First-principles data

* Cu2Sc2Sr3O5Te2 (I4/mmm): MACE-MPA-0+D3(BJ) (machine-learned potential) volume of the unit cell (28 atoms) 477.1 Å³, volume per atom 17.04 Å³